[r²SCAN] Zr5Al2Te2 (#64) (remark: metallic, and in good metals electrons carry most of the heat): ratio of bulk modulus to shear modulus = 2.09, longitudinal speed of sound = 5.18 km/s, transverse wave speed cT = 2.80 km/s, average elastic wave velocity vm = 3.12 km/s, θ_Debye = 332 K, κL,min = 0.77 W m⁻¹ K⁻¹
[r²SCAN] ScPd7Ga2 (#139) (remark: metallic, and in good metals electrons carry most of the heat): ratio of bulk modulus to shear modulus = 3.09, longitudinal speed of sound = 4.75 km/s, transverse wave speed cT = 2.26 km/s, average elastic wave velocity vm = 2.54 km/s, θ_Debye = 300 K, κL,min = 0.81 W m⁻¹ K⁻¹
[r2SCAN+rVV10] La6AsP3Se2 (C2/m) (remark: metallic, and in good metals electrons carry most of the heat): ratio of bulk modulus to shear modulus = 1.71, longitudinal speed of sound = 4.90 km/s, transverse wave speed cT = 2.81 km/s, average elastic wave velocity vm = 3.12 km/s, θ_Debye = 306 K, κL,min = 0.63 W m⁻¹ K⁻¹
[r²SCAN] Er3NiAl3Ge2 (#189) (remark: metallic, and in good metals electrons carry most of the heat): ratio of bulk modulus to shear modulus = 1.44, longitudinal speed of sound = 4.93 km/s, transverse wave speed cT = 2.96 km/s, average elastic wave velocity vm = 3.28 km/s, θ_Debye = 368 K, κL,min = 0.86 W m⁻¹ K⁻¹
[r²SCAN] Sr3Mg7Ge4 (#12) (remark: metallic, and in good metals electrons carry most of the heat): ratio of bulk modulus to shear modulus = 1.26, longitudinal speed of sound = 5.12 km/s, transverse wave speed cT = 3.18 km/s, average elastic wave velocity vm = 3.50 km/s, θ_Debye = 361 K, κL,min = 0.76 W m⁻¹ K⁻¹
[r²SCAN] La2NiIrB2N2 (P-4m2) (remark: metallic, and in good metals electrons carry most of the heat): ratio of bulk modulus to shear modulus = 2.12, longitudinal speed of sound = 5.73 km/s, transverse wave speed cT = 3.08 km/s, average elastic wave velocity vm = 3.44 km/s, θ_Debye = 430 K, κL,min = 1.2 W m⁻¹ K⁻¹
[r2SCAN+rVV10] La2SnBi6 (C2/m) (remark: metallic, and in good metals electrons carry most of the heat): ratio of bulk modulus to shear modulus = 2.08, longitudinal speed of sound = 2.65 km/s, transverse wave speed cT = 1.43 km/s, average elastic wave velocity vm = 1.60 km/s, θ_Debye = 150 K, κL,min = 0.30 W m⁻¹ K⁻¹
[r²SCAN] Sr2ZnMoO6 (#14): ratio of bulk modulus to shear modulus = 2.47, longitudinal speed of sound = 6.30 km/s, transverse wave speed cT = 3.23 km/s, average elastic wave velocity vm = 3.62 km/s, θ_Debye = 465 K, κL,min = 1.3 W m⁻¹ K⁻¹
[r²SCAN] terbium orthoniobate (#15): ratio of bulk modulus to shear modulus = 2.41, longitudinal speed of sound = 5.80 km/s, transverse wave speed cT = 3.00 km/s, average elastic wave velocity vm = 3.36 km/s, θ_Debye = 431 K, κL,min = 1.2 W m⁻¹ K⁻¹
[r2SCAN+rVV10] arsenious oxide (#5): ratio of bulk modulus to shear modulus = 2.27, longitudinal speed of sound = 2.76 km/s, transverse wave speed cT = 1.45 km/s, average elastic wave velocity vm = 1.63 km/s, θ_Debye = 190 K, κL,min = 0.49 W m⁻¹ K⁻¹; vs measured: As2O3 (phase not stated): Debye temperature 140 K (calorimetric)
[r2SCAN+U] Cs2V4O9 (#84): ratio of bulk modulus to shear modulus = 2.17, longitudinal speed of sound = 4.12 km/s, transverse wave speed cT = 2.20 km/s, average elastic wave velocity vm = 2.46 km/s, θ_Debye = 286 K, κL,min = 0.72 W m⁻¹ K⁻¹
[r2SCAN+rVV10] Sb16Te3 (#166) (remark: metallic, and in good metals electrons carry most of the heat): ratio of bulk modulus to shear modulus = 1.54, longitudinal speed of sound = 3.35 km/s, transverse wave speed cT = 1.97 km/s, average elastic wave velocity vm = 2.19 km/s, θ_Debye = 207 K, κL,min = 0.41 W m⁻¹ K⁻¹
[r²SCAN] Y2Ni4Ge3Sb (P-4m2) (remark: metallic, and in good metals electrons carry most of the heat): ratio of bulk modulus to shear modulus = 2.77, longitudinal speed of sound = 4.97 km/s, transverse wave speed cT = 2.45 km/s, average elastic wave velocity vm = 2.75 km/s, θ_Debye = 321 K, κL,min = 0.84 W m⁻¹ K⁻¹
[r²SCAN] BaSrZnGe (#216) (remark: metallic, and in good metals electrons carry most of the heat): ratio of bulk modulus to shear modulus = 1.37, longitudinal speed of sound = 3.61 km/s, transverse wave speed cT = 2.19 km/s, average elastic wave velocity vm = 2.42 km/s, θ_Debye = 230 K, κL,min = 0.45 W m⁻¹ K⁻¹
[r2SCAN+U] LaCoF7 (#14): ratio of bulk modulus to shear modulus = 1.82, longitudinal speed of sound = 4.16 km/s, transverse wave speed cT = 2.34 km/s, average elastic wave velocity vm = 2.60 km/s, θ_Debye = 320 K, κL,min = 0.84 W m⁻¹ K⁻¹
[r2SCAN+U] RbCr(SO4)2 (#147): ratio of bulk modulus to shear modulus = 1.14, longitudinal speed of sound = 4.56 km/s, transverse wave speed cT = 2.90 km/s, average elastic wave velocity vm = 3.19 km/s, θ_Debye = 395 K, κL,min = 1.0 W m⁻¹ K⁻¹
[r²SCAN] Sc2Fe2Ge2C (#12) (remark: metallic, and in good metals electrons carry most of the heat): ratio of bulk modulus to shear modulus = 1.82, longitudinal speed of sound = 6.05 km/s, transverse wave speed cT = 3.41 km/s, average elastic wave velocity vm = 3.79 km/s, θ_Debye = 460 K, κL,min = 1.2 W m⁻¹ K⁻¹
[r2SCAN+rVV10] thallium bismuth ditelluride (#166): ratio of bulk modulus to shear modulus = 1.71, longitudinal speed of sound = 2.79 km/s, transverse wave speed cT = 1.60 km/s, average elastic wave velocity vm = 1.78 km/s, θ_Debye = 162 K, κL,min = 0.31 W m⁻¹ K⁻¹
[r²SCAN] RbK2AuO2 (#58): ratio of bulk modulus to shear modulus = 2.02, longitudinal speed of sound = 3.03 km/s, transverse wave speed cT = 1.65 km/s, average elastic wave velocity vm = 1.84 km/s, θ_Debye = 192 K, κL,min = 0.43 W m⁻¹ K⁻¹
[r²SCAN] Ni2SbTe3 (#12) (remark: metallic, and in good metals electrons carry most of the heat): ratio of bulk modulus to shear modulus = 2.32, longitudinal speed of sound = 3.02 km/s, transverse wave speed cT = 1.58 km/s, average elastic wave velocity vm = 1.77 km/s, θ_Debye = 185 K, κL,min = 0.43 W m⁻¹ K⁻¹
[r²SCAN] Ca2Ir4SnGe3 (#115) (remark: metallic, and in good metals electrons carry most of the heat): ratio of bulk modulus to shear modulus = 3.35, longitudinal speed of sound = 4.35 km/s, transverse wave speed cT = 2.01 km/s, average elastic wave velocity vm = 2.27 km/s, θ_Debye = 254 K, κL,min = 0.66 W m⁻¹ K⁻¹
[r2SCAN+rVV10] La4BiSb2Te (P2/m) (remark: metallic, and in good metals electrons carry most of the heat): ratio of bulk modulus to shear modulus = 1.78, longitudinal speed of sound = 3.86 km/s, transverse wave speed cT = 2.19 km/s, average elastic wave velocity vm = 2.43 km/s, θ_Debye = 222 K, κL,min = 0.43 W m⁻¹ K⁻¹
[r2SCAN+rVV10] SrSnTeSe (#25): ratio of bulk modulus to shear modulus = 1.96, longitudinal speed of sound = 3.41 km/s, transverse wave speed cT = 1.88 km/s, average elastic wave velocity vm = 2.09 km/s, θ_Debye = 194 K, κL,min = 0.39 W m⁻¹ K⁻¹
[r2SCAN+rVV10] Ge8Te7Se (#160): ratio of bulk modulus to shear modulus = 1.33, longitudinal speed of sound = 3.49 km/s, transverse wave speed cT = 2.14 km/s, average elastic wave velocity vm = 2.36 km/s, θ_Debye = 235 K, κL,min = 0.48 W m⁻¹ K⁻¹